ordered ZrAsSe0.5S0.5 [Imm2] by r2SCAN -> V_zz at the S nucleus -1.43 ×10²¹ V/m², asymmetry parameter of the electric field gradient at S 0.06, absolute value of the nuclear quadrupole coupling constant of sulfur 2.40 MHz, highest NQR transition frequency for S 1.20 MHz